Crystal & Symmetry & Case & Method & Remark & Result \\
\hline
ScPdAl4 & Cmcm, No. 63 & - & DFT (r2SCAN) & - & compression modulus 104 GPa \\
YIn11N12 & Cm, No. 8 & carriers: electrons & HSE06 with spin-orbit coupling where it matters, over all directions & - & effective mass of electrons 0.12 m_e \\
Co(0001) on Li3PO4(010) (lithiophosphate structure) & - & - & r2SCAN+rVV10 & this method failed a lab check: a work of adhesion's change between two substrates & reversible work per unit area to separate the interface into two free surfaces 0.70 J/m^2; work of adhesion (capped at twice the metal surface energy) 0.70 J/m^2; equilibrium wetting angle θ_eq 137 degrees \\
Zn2NI & Pbca & - & hybrid DFT (HSE06) & - & theoretical direct band gap 2.94 eV \\
CuIn3Sb2Te2(11-3) slab & Cm, No. 8 & - & r2SCAN+rVV10 & - & surface energy per unit area 0.5 J/m^2 \\
TlH2PO3 & Pna21, No. 33 & - & hybrid DFT (HSE06) & - & theoretical band gap 4.8 eV \\
Au2AgAl & R-3m, No. 166 & - & BLYP & - & average DOS within approximately ±0.2 eV of the Fermi level 0.224 states/eV per atom; Fermi-surface average of v_F 9.308 10⁵ m/s; direction-averaged Drude plasma frequency 6.426 eV; intraband plasma frequency ω_p (E ∥ ab) 6.347 eV; ħω_p,c 6.582 eV; bulk resistivity × MFP, directional mean 13.35 10⁻¹⁶ Ω m² \\
Li6MgPb2 & P-3m1, No. 164 & - & DFT (r2SCAN) & - & ω_p 3.13 eV; root-mean-square Fermi velocity 6.32 ×10⁵ m/s; figure of merit ρ_0λ 32.7 ×10⁻¹⁶ Ω m²; minimum plasma frequency 2.63 eV; largest principal plasma frequency 3.35 eV; ρ_0λ along the best axis 28.8 ×10⁻¹⁶ Ω m² \\